formula & symmetry & method & result \\
\hline
rhombohedral LuGeSe3 & R-3, no. 148 & HSE06+D3 & conventional cell volume (hexagonal axes) 752.1 Å³; number of atoms in the cell 30 \\
rhombohedral Zn16RuLa2 & R3m, no. 160 & DFT-r2SCAN & conventional cell volume (hexagonal axes, Z = 3) 925.7 Å³; volume per atom 16.24 Å³ \\
Ga2AlNAs2 & Imm2 & DFT-PBE & conventional cell volume 226.4 Å³; number of formula units Z 2; volume per atom 18.86 Å³ \\
rhombohedral W3Hf2 & R-3m, no. 166 & DFT-r2SCAN & conventional cell volume (hexagonal axes, Z = 3) 264.7 Å³; volume per atom 17.64 Å³ \\
tetragonal La2CaS4 & I-42d, no. 122 & DFT-r2SCAN & conventional cell volume 660.2 Å³; number of atoms in the cell 28 \\
CsNb16V9Cr12Si6Sb2 & P-6m2 & DFT-r2SCAN & conventional cell volume (Z = 1) 741.5 Å³ \\
trigonal ZnCd2Se3 & P3m1, no. 156 & DFT-PBEsol & conventional cell volume 156.8 Å³; number of atoms in the cell 6 \\
GeSn3S7Se & P3m1 & rVV10 & conventional cell volume 278.3 Å³; number of formula units Z 1 \\
tetragonal Pd11Zr9 & I4/m, no. 87 & DFT-r2SCAN & conventional cell volume 737.1 Å³; number of atoms in the cell 40 \\
rock-salt VN & Fm-3m & BLYP & conventional cell volume 72.96 Å³; number of formula units Z 4 \\
monoclinic WMgCaSrO6 & Pc, no. 7 & DFT-r2SCAN & conventional cell volume (Z = 2) 240.0 Å³; volume per atom 12.00 Å³ \\
cubic W2TiTa & Fm-3m, no. 225 & DFT-HSE06 & conventional cell volume (Z = 4) 261.0 Å³ \\
monoclinic WNbO5 & C2/c, no. 15 & r2SCAN+U & conventional cell volume (Z = 4) 343.0 Å³ \\
tetragonal YbPO4 & I41/amd, no. 141 & r2SCAN0 & conventional cell volume (Z = 4) 275.0 Å³; volume per atom 11.46 Å³ \\
tetragonal AlAuCu & I4mm, no. 107 & DFT-r2SCAN & conventional cell volume (6 atoms) 86.16 Å³ \\
AuAsS & Pca21 & rev-vdW-DF2 & conventional cell volume (Z = 4) 265.3 Å³; volume per atom 22.11 Å³ \\